* Zn4SeS3 (No. 215), N_S: r2SCAN with HSE06 band edges unpaired-spin count for q = 0 1, unpaired-spin count for q = -1 0.00